DFT results

Fe4Ge4ScSr (space group C2/m, #12) by MACE-MPA-0 (machine-learned potential) => cell volume V (Z = 2) 328.7 Å³
Cl2HNaZn (space group Pmmm, #47) by DFT-PBE => volume of the unit cell 88.09 Å³, number of atoms in the cell 5
O8Rb4Th3 (space group R-3m, #166) by DFT-PBE => volume of the conventional unit cell (hexagonal axes, Z = 3) 969.3 Å³
Ba2FeLaO6 (space group Fm-3m, #225) by DFT (r2SCAN) (remark: not the ground state) => volume of the unit cell (40 atoms) 590.8 Å³